DFT results

r2SCAN+rVV10 run on copper neptunium bromide (Cu2NpBr6) [P21/c] finished: sizes of spin moments (with spin-orbit coupling, Np) = 2.88 μB
RPA+ on HSE06's orbitals run on bixbyite indium oxide, Ga hopping between interstitial positions, q=+3 (remark: this method missed its lab check) finished: migration barrier (in all three dimensions) = 1.09 eV
r²SCAN run on Sc2Ni9Al intermetallic [P4/mmm] finished: quadrupole coupling size (Al) = 1.09 MHz, highest NQR line (Al) = 0.327 MHz
r2SCAN+rVV10 run on Ba3MgGa intermetallic [Cmcm] finished: width of hyperbolic range = 0.00 eV, mean interband ε2 from 800 to 2500 nm = 31